Calculated properties

Crystal & Symmetry & Case & Method & Result \\
\hline
trigonal SnP$_{3}$O$_{9}$ & No. 149 & - & r2SCAN & powder SHG coefficient 0.13 pm/V; maximum second-order NLO coefficient d for co-polarized fundamental and SH waves 0.19 pm/V; Miller δ 0.048 pm/V \\
monoclinic Hf$_{2}$CuGa$_{2}$ & No. 12 & - & r2SCAN & electric field gradient (EFG) V$_{zz}$ at copper nuclei 1.71 ×10²¹ V/m²; quadrupole asymmetry parameter for copper 0.03; modulus of the copper nuclear quadrupole coupling e²Qq/h 9.11 MHz; Cu NQR frequency ν$_{NQR}$ (highest line) 4.55 MHz \\
trigonal Pd$_{7}$CuAg$_{4}$ & No. 164 & - & r2SCAN & imaginary part of the dielectric constant due to interband transitions at 0.5 eV 52; imaginary part of the dielectric constant due to interband transitions at 0.75 eV 40; imaginary part of the dielectric constant due to interband transitions at 1 eV 30; imaginary part of the dielectric constant due to interband transitions at 1.25 eV 25; imaginary part of the dielectric constant due to interband transitions at 1.5 eV 21; imaginary part of the dielectric constant due to interband transitions at 2 eV 15 \\
rhombohedral In$_{7}$S$_{10}$ & No. 155 & (11$\bar{2}$0) slab, terminated by 2 S over 2 In, from the bulk band edges & HSE06 & surface EA 4.63 eV \\